1. lithium indium selenide (#33), nitrogen at the selenium position (N_Se), 4a position with (x, y, z) = (0.08, 0.63, 0.38): r²SCAN+rVV10 with HSE06 band edges zero-phonon transition energy for electron capture by the q = 0 defect 1.66 eV, Franck-Condon shift d_FC for capture of an electron by a center of charge 0 0.52 eV, mean phonon energy of the q → q − 1 electron-capture transition with q = 0 33 meV, lower limit on the Huang–Rhys factor for electron capture by a center of charge 0 15.7, classical barrier for electron capture by multiphonon emission at a center of charge 0 0.63 eV, luminescence band maximum for radiative capture of an electron by the defect with charge 0 1.14 eV
2. BeZnSi2P4 (#82), beryllium vacancy (V_Be): r²SCAN with HSE06 band edges (remark: further charges may be stable) zero-phonon transition energy for electron capture by the q = +2 defect 1.25 eV, Franck-Condon shift d_FC for capture of an electron by a center of charge +2 0.21 eV, mean phonon energy of the q → q − 1 electron-capture transition with q = +2 33 meV, lower limit on the Huang–Rhys factor for electron capture by a center of charge +2 6.5, classical barrier for electron capture by multiphonon emission at a center of charge +2 1.24 eV, luminescence band maximum for radiative capture of an electron by the defect with charge +2 1.03 eV